Computed values

## β-NiMn
MACE-MPA-0 (machine-learned potential) results
conventional cell volume (Z = 1): 25.26 Å³

## Cs$_4$PuO$_5$ [I4]
r²SCAN+U results
unit cell volume: 486.2 Å³
number of atoms in the cell: 20
volume per atom: 24.31 Å³

## strontium orthostannate [P4$_2$/ncm]
hybrid DFT (HSE06) results
cell volume V: 415.2 Å³
number of formula units Z: 4

## HfTiNbC$_3$ [I4mm]
DFT (r2SCAN) results
cell volume: 136.0 Å³
number of formula units Z: 2
volume per atom: 11.33 Å³

## SrNbNO2 [Ima2]
DFT (r2SCAN) results
unit cell volume: 269.1 Å³
number of formula units Z: 4
volume per atom: 13.46 Å³

## CdHgZn$_4$S$_6$ [P3m1]
r²SCANh results
unit cell volume: 258.0 Å³
number of atoms in the cell: 12
volume per atom: 21.50 Å³

## alpha-O [C2/m]
rVV10 results
remark: doubtful
cell volume V: 69.16 Å³
number of atoms in the cell: 4
volume per atom: 17.29 Å³

## Ag$_4$GeP$_{10}$ [R3m]
DFT (r2SCAN) results
cell volume V (hexagonal axes, 45 atoms): 886.5 Å³
volume per atom: 19.70 Å³

## Zr2ZnAgIn2 [P-6m2]
r²SCAN+SOC results
unit-cell volume: 120.1 Å³
number of formula units Z: 1

## hexagonal dicobalt germanide
r²SCAN+rVV10 results
volume of the conventional unit cell (Z = 2): 66.38 Å³

## SrRuZn [P-6m2]
PET-OMat-S (machine-learned potential) results
volume of the unit cell: 70.65 Å³
number of atoms in the cell: 3

## germanium disulfide-II
DFT-PBE results
conventional cell volume: 302.1 Å³
number of atoms in the cell: 12
volume per atom: 25.17 Å³

## lithium hexafluoromanganate(IV) [P4$_2$/mnm]
DFT-PBE results
unit cell volume (18 atoms): 193.5 Å³

## PrPd4Zn2 [I4/mmm]
DFT (r2SCAN) results
cell volume V (Z = 2): 238.0 Å³

## RuRhNiAl [F-43m]
DFT-PBEsol results
unit cell volume (Z = 4): 201.8 Å³

## NbIrPb [F-43m]
DFT (LDA) results
unit-cell volume: 242.5 Å³
number of atoms in the cell: 12
volume per atom: 20.20 Å³

## CdAlAsO [Pca21]
PBEsol0 results
unit-cell volume (16 atoms): 293.6 Å³
volume per atom: 18.35 Å³

## Re$_2$BrCl$_7$ [P2$_1$/c]
r²SCAN+rVV10 results
unit-cell volume: 998.8 Å³
number of formula units Z: 4
volume per atom: 24.97 Å³

## Sb4SSeTe4 [C2/m]
PBE+D3(BJ) results
unit-cell volume: 583.2 Å³
number of formula units Z: 2

## ordered K$_{0.75}$Na$_{0.25}$F [Fmm2]
DFT (r2SCAN) results
volume of the conventional unit cell (32 atoms): 558.1 Å³

## Cu$_5$(SeO$_3$)$_4$Cl$_2$ [P2$_1$/c]
r²SCAN+U results
unit-cell volume: 688.6 Å³
number of formula units Z: 2

## Bi$_2$IrO$_5$ [Pm]
r²SCAN+rVV10 results
volume of the conventional unit cell (64 atoms): 871.7 Å³

## Ba$_2$ZrO$_2$Se$_2$ [I4/mmm]
DFT-PBEsol results
volume of the unit cell (Z = 2): 303.8 Å³
volume per atom: 21.70 Å³

## Cs$_3$BiSb$_2$O$_6$ [P-3m1]
DFT (r2SCAN) results
cell volume V (Z = 1): 275.8 Å³
volume per atom: 22.98 Å³